## Sc2Co3Ga5 (#72)
r2SCAN results
electrons per atom (filled shells, Sc 3d): 1.8
band centre from the Fermi level (filled shells, Sc 3d): -2.03 eV
electrons per atom (filled shells, Co 3d): 8.0
band centre from the Fermi level (filled shells, Co 3d): -1.68 eV
electrons per atom (filled shells, Ga 4s): 1.1
band centre from the Fermi level (filled shells, Ga 4s): -6.73 eV

## U3Hf2ZrN6 (#12)
r2SCAN results
net moment: 0.54 μB/atom

## Ruddlesden-Popper Ba2SnO4 (I4/mmm), +2% uniaxial strain along [110], other dimensions held
HSE06+BSE results
refractive index at 589 nm with excitons: 2.145

## Sr3Ca5 (Cmmm), Hf substituting for Ca (site 2 of 3), 1 in 20
optB88-vdW results
density of states within about 0.4 eV of the Fermi level: 1.376 states/eV per atom